First-principles data

1. La-Rh-In compound La$_3$Rh$_4$In$_7$ (C2/m, No. 12): r2SCAN meta-GGA unit cell volume (Z = 2) 634.8 Å³
2. YAg2In (Fm-3m): OFR2 unit cell volume (16 atoms) 327.3 Å³